First-principles data

Formula  System  Functional  ΔE vs. the undeformed cell [meV atom⁻¹]  Average in-plane stress (σ$_{xx}$ + σ$_{yy}$)/2 (tensile > 0) [GPa]
tetragonal germanium(IV) oxide  +1.5% biaxial strain in the (001) plane, other dimensions held  rigid-ion Morse (force field)  7.653  8.272